Simulation summary

crystal, symmetry, system, method, result, experimental value
ThSe (thorium selenide), P4/nmm, at: M, "r²SCAN+rVV10, harmonic", "r2SCAN first phonon gap ω_top/ω_bottom (no gap = 1) 1.65; r2SCAN ZPE 23.8 meV atom⁻¹; phonon entropy at 298 K calculated with r2SCAN 81.4 J/(mol K); lowest phonon frequency at the M point (r2SCAN, negative if imaginary) 45 1/cm", -
Rb2Ba2PI3, R-3m, element: Ba, "r²SCAN+rVV10, harmonic", r2SCAN first phonon gap ω_top/ω_bottom (no gap = 1) 1.25; r2SCAN ZPE 15.6 meV atom⁻¹; phonon entropy at 298 K calculated with r2SCAN 409.6 J/(mol K); harmonic heat capacity CV at 298 K (r2SCAN) 196.0 J/(mol K); Ba phonon band center from r2SCAN 81 1/cm; single-axis r.m.s. atomic displacement √⟨u²⟩ of Ba at T = 298 K (r2SCAN with van der Waals correction) 0.117 angstrom, -
LiIrH8 (lithium iridium hydride), I-4, -, "r²SCAN+D4, harmonic", r2SCAN first phonon gap ω_top/ω_bottom (no gap = 1) 1.23; r2SCAN ZPE 175.5 meV atom⁻¹; phonon entropy at 298 K calculated with r2SCAN 138 J/(mol K); harmonic heat capacity CV at 298 K (r2SCAN) 113 J/(mol K), -
AlGeSbO6, P312, -, "r²SCAN, harmonic", r2SCAN first phonon gap ω_top/ω_bottom (no gap = 1) 1.01; r2SCAN ZPE 85.1 meV atom⁻¹; phonon entropy at 298 K calculated with r2SCAN 115.2 J/(mol K), -
RbNaMg2F6 (rubidium sodium magnesium fluoride), R3, element: Na, "r²SCAN, harmonic", r2SCAN first phonon gap ω_top/ω_bottom (no gap = 1) 1; r2SCAN ZPE 47.6 meV atom⁻¹; phonon entropy at 298 K calculated with r2SCAN 257 J/(mol K); Na phonon band center from r2SCAN 110 1/cm; r²SCAN average force constant of sodium 22 N/m; RMS displacement of Na along one axis at 0 K (r2SCAN) 0.0877 angstrom, -
intermetallic La4Pt2Au, Fdd2, -, "r²SCAN, harmonic", r2SCAN first phonon gap ω_top/ω_bottom (no gap = 1) 1; r2SCAN ZPE 13.8 meV atom⁻¹; phonon entropy at 298 K calculated with r2SCAN 374.5 J/(mol K), -
CaMg2N2 (calcium magnesium nitride), P-3m1, -, "r²SCAN, harmonic", r2SCAN first phonon gap ω_top/ω_bottom (no gap = 1) 1; r2SCAN ZPE 65.2 meV atom⁻¹; phonon entropy at 298 K calculated with r2SCAN 86.0 J/(mol K); harmonic heat capacity CV at 298 K (r2SCAN) 97.0 J/(mol K), -
intermetallic CsSrBi, P4/nmm, element: Cs, "r²SCAN+rVV10, harmonic", r2SCAN first phonon gap ω_top/ω_bottom (no gap = 1) 1; r2SCAN ZPE 12.7 meV atom⁻¹; phonon entropy at 298 K calculated with r2SCAN 169.2 J/(mol K); harmonic heat capacity CV at 298 K (r2SCAN) 74.1 J/(mol K); Cs phonon band center from r2SCAN 42 1/cm; single-axis r.m.s. atomic displacement √⟨u²⟩ of Cs at T = 298 K (r2SCAN with van der Waals correction) 0.212 angstrom, -
LiBF4, I4_1/a, -, "r²SCAN+rVV10, harmonic", r2SCAN first phonon gap ω_top/ω_bottom (no gap = 1) 1.09; r2SCAN ZPE 84.6 meV atom⁻¹; phonon entropy at 298 K calculated with r2SCAN 112.8 J/(mol K), -
SiH4, I-42m, -, "r²SCAN+D4, harmonic", r2SCAN first phonon gap ω_top/ω_bottom (no gap = 1) 1.33; r2SCAN ZPE 178.1 meV atom⁻¹; phonon entropy at 298 K calculated with r2SCAN 85.0 J/(mol K); harmonic heat capacity CV at 298 K (r2SCAN) 58.0 J/(mol K), -
LiSn2As3O12, Cmm2, element: Sn, "r²SCAN+rVV10, harmonic", r2SCAN first phonon gap ω_top/ω_bottom (no gap = 1) 1; r2SCAN ZPE 78.8 meV atom⁻¹; phonon entropy at 298 K calculated with r2SCAN 277 J/(mol K); Sn phonon band center from r2SCAN 221 1/cm; r²SCAN average force constant of tin 469 N/m; RMS displacement of Sn along one axis at 0 K (r2SCAN) 0.0289 angstrom, -
PbGeO3, R-3, -, "r²SCAN+rVV10, harmonic", r2SCAN first phonon gap ω_top/ω_bottom (no gap = 1) 1.07; r2SCAN ZPE 67.1 meV atom⁻¹; phonon entropy at 298 K calculated with r2SCAN 106.5 J/(mol K), -
KLiHfTe3 (potassium lithium hafnium telluride), Cmcm, -, "r²SCAN, harmonic", r2SCAN first phonon gap ω_top/ω_bottom (no gap = 1) 2.19; r2SCAN ZPE 25.7 meV atom⁻¹; phonon entropy at 298 K calculated with r2SCAN 250.8 J/(mol K), -
CsBaBi, Pnma, element: Ba, "r²SCAN, harmonic", r2SCAN first phonon gap ω_top/ω_bottom (no gap = 1) 1; r2SCAN ZPE 10.7 meV atom⁻¹; phonon entropy at 298 K calculated with r2SCAN 178.2 J/(mol K); Ba phonon band center from r2SCAN 73 1/cm; r²SCAN average force constant of barium 48 N/m; RMS displacement of Ba along one axis at 0 K (r2SCAN) 0.0455 angstrom, -
NaBO2, P63/m, element: Na, "r²SCAN, harmonic", r2SCAN first phonon gap ω_top/ω_bottom (no gap = 1) 1.33; r2SCAN ZPE 98.6 meV atom⁻¹; phonon entropy at 298 K calculated with r2SCAN 73.2 J/(mol K); Na phonon band center from r2SCAN 191 1/cm; r²SCAN average force constant of sodium 57 N/m, NaBO2 (R-3c): standard entropy = 73.54 J/(mol K) (298 K)
LiPtH2, P4/mmm, element: H, "r²SCAN, harmonic", r2SCAN first phonon gap ω_top/ω_bottom (no gap = 1) 1.4; r2SCAN ZPE 104.1 meV atom⁻¹; phonon entropy at 298 K calculated with r2SCAN 72.0 J/(mol K); H phonon band center from r2SCAN 929 1/cm; r²SCAN average force constant of hydrogen 65 N/m; RMS displacement of H along one axis at 0 K (r2SCAN) 0.1531 angstrom, -